DFT results

* GaAlSe3 in #36: r2SCAN+rVV10 G 21.2 GPa, elastic modulus (E) 53.8 GPa, Poisson's ratio 0.27, crystal density 4.84 g/cm3, bulk modulus 32.0 GPa, universal anisotropy 5.4
* Mo9O26 in P2/c: r2SCAN+U G 49.8 GPa, elastic modulus (E) 128 GPa, Poisson's ratio 0.28, crystal density 4.24 g/cm3, bulk modulus 86.8 GPa, universal anisotropy 0.74